Q: What does r²SCAN give for Hf<sub>3</sub>ZrGa<sub>2</sub> intermetallic [Fmm2]?
A: The elastic constant (C11) is 211 GPa, the elastic constant (C12) is 84.0 GPa, the elastic constant (C13) is 88.3 GPa, the elastic constant (C22) is 208 GPa, the elastic constant (C23) is 72.6 GPa and the elastic constant (C33) is 190 GPa.

Q: What does HSE06 give for Rb<sub>2</sub>IBr<sub>3</sub> [P4<sub>2</sub>/nmc]?
A: The computed band gap is 2.19 eV.

Task: estimate the r2SCAN+U and HSE06 result for ZnCr2SnO6 [R3].
Answer: electronic permittivity 4.60, ionic permittivity 7.34, refractive index 2.14, birefringence 0.024, reflectance below the gap 0.133 and electronic polarisability 13.7 Å³ per formula unit

Task: estimate the r²SCAN result for Pd2Cu2Al3 [R-3m].
Answer: states at the Fermi level per eV per atom of its element (Pd 4d) 0.16, states at the Fermi level per eV per atom of its element (Cu 3d) 0.081 and states at the Fermi level per eV per atom of its element (Al 3p) 0.28